## Li5GaS4 (P21/m), holes
r²SCAN + SOC results
thermoelectric power (TEP) at 300 K with doping of 1e+18 per cubic centimetre: 525 μV K⁻¹
thermoelectric power (TEP) at 300 K with doping of 1e+19 per cubic centimetre: 328 μV K⁻¹
thermoelectric power (TEP) at 300 K with doping of 1e+20 per cubic centimetre: 146 μV K⁻¹
thermoelectric power (TEP) at 300 K with doping of 1e+21 per cubic centimetre: 47 μV K⁻¹

## CaMoSiO5 (C2/c)
r²SCAN+U results
mean vibrational wavenumber of the Ca sublattice: 183 cm-1
mean vibrational wavenumber of the Mo sublattice: 249 cm-1
mean vibrational wavenumber of the Si sublattice: 579 cm-1
mean vibrational wavenumber of the O sublattice: 465 cm-1

## monoclinic SiSeS (C2/m), F_S
r²SCAN+rVV10 with HSE06 band edges results
(+1/0) level relative to the valence band maximum: 1.15 eV
(+1/0) level's depth below the conduction band minimum: 2.00 eV
(0/-1) level relative to the valence band maximum: 2.09 eV
(0/-1) level's depth below the conduction band minimum: 1.05 eV

## rhombohedral ZrHfGeP (R3m)
HSE06 hybrid DFT results
mean density of states in a window of roughly ±0.2 eV centred on E_F: 0.554 states/eV per atom
mean Fermi speed: 3.636 10⁵ m/s

## orthorhombic Ir4AgCu intermetallic (Amm2)
HSE06 hybrid DFT results
calculated VBM–CBM gap: 0.00 eV

## monoclinic C7H5CuN6S (P21/c)
HSE06 hybrid DFT results
calculated E_g^dir: 1.73 eV
calculated band gap including spin-orbit coupling: 1.67 eV

## cubic Mg4Pt7Ge6 (magnesium platinum germanide) (Im-3m)
r2SCAN meta-GGA results
calculated band gap including spin-orbit coupling: 0.00 eV

## monoclinic CdAsI (P21/m)
DFT-LDA results
mean density of states in a window of roughly ±0.2 eV centred on E_F: 0.191 states/eV per atom

## tetragonal K2CaSnTe4 (potassium calcium tin telluride) (I-42m)
HSE06 hybrid DFT results
calculated E_g^dir: 1.76 eV
calculated band gap including spin-orbit coupling: 1.66 eV
calculated min. direct gap (incl. SOC): 1.70 eV

## monoclinic BaLiBO3 (P21/c), T/K = 300
r2SCAN meta-GGA results
a-axis phonon thermal conductivity κ_ph: 1.6 W/mK
lattice contribution to the b-axis thermal conductivity: 1.8 W/mK
phonon thermal conductivity parallel to c: 1.8 W/mK

## tetragonal Mg2Cs2PAs (P4mm)
DFT (PBEsol) results
incompressibility: 22 GPa

## tetragonal Rb2HgSnTe4 (rubidium mercury tin telluride) (I-42m)
r²SCAN+rVV10 results
5p-projected electron count per Sn site in the occupied bands: 2.3
5s-projected electron count per Te site in the occupied bands: 1.8
centroid of the occupied Te 5s PDOS (E_VBM = 0): -10.26 eV
5p-projected electron count per Te site in the occupied bands: 4.7
centroid of the occupied Te 5p PDOS (E_VBM = 0): -1.48 eV

## hexagonal MoN(11-20) deposited on tetragonal TiAl3(112)
r²SCAN+rVV10 results
work of separation (WoS): 3.77 J m-2
minimum atom–atom distance between film and substrate: 2.03 Å
work function difference (MoN minus TiAl3): -0.01 eV

## monoclinic Mo2SSeTe2 (Cm)
HSE06+D3 results
cell volume per atom: 21.9 Å^3/atom

## orthorhombic Ba3Pb2B3O9Br (C2221)
r2SCAN meta-GGA results
distance to the convex hull: 0.0 meV/atom
cohesive energy E_c: 5.75 eV per atom
density: 5.90 g/cm^3
E_form (SOC): -2.539 eV per atom

## orthorhombic CaBiVO5 (calcium bismuth vanadium oxide) (Pbca)
HSE06 hybrid DFT results
calculated VBM–CBM gap: 4.62 eV